YAgMgF6 (space group P42nm) by r²SCAN → static dielectric constant κ 6.7
Zn4OS3 (space group P-43m), holes by HSE06 + SOC → largest ratio of power factor to scattering time at 300 K with a thermopower of at least 100 μV/K in magnitude 21 ×10¹⁰ W/(m K² s)
cubic NbRuCuAl (space group F-43m, #216) by r²SCAN → lowest optical-branch frequency at the BZ center (negative for an imaginary mode) 125.7 cm^-1
wurtzite AlN (space group P63mc), Be on Al's site next to S on N's site by HSE (remark: shallow levels aren't counted) → most positive stable net charge 1 e, lowest charge at which the defect is stable 0 e
PbPuRuO6 (space group P-31c) by r²SCAN → NN Ru–O separation 1.96 Å, NN Pu–O separation 2.13 Å, NN Pb–O separation 2.53 Å
triclinic V5O9 (space group P1, #1) by r2SCAN+U → theoretical smallest direct gap 0.36 eV; vs measured: V5O9 (P-1): band gap = 0.2 eV
orthorhombic Bi2O2S(031) slab (space group Pnnm, #58) by r2SCAN+rVV10 → surface formation energy 0.69 J m-2
orthorhombic MgRu2Al10 (space group Cmcm, #63) by r²SCAN → Ru 4d PDOS per atom integrated over occupied states 7.7, occupied Ru 4d band center relative to the Fermi level -2.81 eV, Al 3p PDOS per atom integrated over occupied states 2.2, occupied Al 3p band center relative to the Fermi level -4.01 eV
TlCr2RhO8 (space group P-3m1) by r²SCAN → distance to the convex hull 33 meV per atom, cohesive energy 4.63 eV/atom, volumetric mass density 4.72 g/cm3, heat of formation with spin-orbit effects included -1.509 eV/atom
SrMgAuSi2 (space group F222) by r2SCAN+SOC → theoretical energy band gap 0.00 eV
orthorhombic Rb7K5O6 (space group Amm2, #38) by r2SCAN+rVV10 → conduction-band effective mass along b 0.38 m_e, m_e* along c 0.43 m_e, electron effective mass m_e* along the a direction 0.45 m_e
tetragonal CrRh6Sn (space group P4/mmm, #123) by PET-OMat-S (machine-learned potential) → average volume per atom 14.4 Å³ per atom